{"compound": "CsScGeSe4", "space_group": "No. 82", "method": "G0W0 with the Bethe-Salpeter equation (from r²SCAN)", "energy of the lowest direct exciton by G0W0 and the Bethe-Salpeter equation [eV]": 3.06, "computed binding energy of the exciton that the optical gap counts [eV]": 0.94}